* Ru2NbSn [I4/mmm]: DFT (r2SCAN) worst-axis ρ_0λ 55.7 ×10⁻¹⁶ Ω m²
* rubidium lithium rhodium bromide Rb2LiRhBr6 [P-3m1]: r2SCAN+rVV10 average frequency weighted by the Rb partial VDOS 57 cm-1, average frequency weighted by the Li partial VDOS 254 cm-1, average frequency weighted by the Rh partial VDOS 192 cm-1, average frequency weighted by the Br partial VDOS 108 cm-1
* magnesium manganese telluride Mg2MnTe3 [Cc], at 300 K: r2SCAN+rVV10 intragrain lattice thermal conductivity along a for a grain size of 100 nm 4.0 W/mK, κ_L ∥ b (within one 100 nm grain) 3.8 W/mK, single-grain lattice thermal conductivity κ_l (c axis, 100 nm grain) 4.1 W/mK
* Cd5SSe3Te [R3m], +1.2% uniaxial strain along [11-20]: DFT (r2SCAN) lowest optical phonon frequency at Γ (imaginary shown as negative) 21.80 cm-1
* barium calcium tin sulfide Ba2CaSnS4 [P2/m]: r2SCAN+rVV10 C44 38.8 GPa, C55 40.2 GPa, C66 29.6 GPa, C15 -14.3 GPa, C25 13.8 GPa, C35 1.4 GPa
* platinum germanide Pt2Ge5 [C2/c], Co at an interstitial site: DFT (r2SCAN) binding energy of a single interstitial Co atom -0.41 eV, change in cell volume induced by one extra cobalt atom 9.0 Å3, net cell magnetic moment change ΔM for one added Co atom 0.00 Bohr magnetons
* NaCrP2S7 [C2]: DFT (r2SCAN) magnitude of e²qQ/h at the Cr site 4.56 MHz, highest Cr NQR frequency 2.28 MHz, principal EFG component V_zz at the P site 2.75 ×10²¹ V/m², asymmetry parameter η of the P EFG tensor 0.36
* intermetallic Li2Ga7 [Cm]: DFT (r2SCAN) effective hole mass parallel to b 0.10 mₑ, m_h at 6° to the (001) plane normal 0.26 mₑ, hole effective mass at 6 degrees from the crystallographic a direction 0.72 mₑ
* CsCl-type PrHg(110) grown on cubic RbF(100): r2SCAN+rVV10 (remark: this method failed a lab check: work of separation) work per unit area to separate the interface into two free surfaces 0.387 J m⁻²
* intermetallic Ba3Pt2In3 [Cmcm]: DFT (r2SCAN) D(E_F) with spin-orbit interaction 0.68 per eV per atom
* silver manganese sulfide AgMnS2 [P6_3/mmc]: DFT (r2SCAN) Ag-4d N(E_F) per eV per Ag atom 0.066, Mn-3d N(E_F) per eV per Mn atom 0.67, S-3p N(E_F) per eV per S atom 0.52
* Ba3Ga2Si3 [Cmcm]: DFT (r2SCAN) reflectance dip wavelength 520 nm, reflectivity at the bottom of the spectral dip 39 %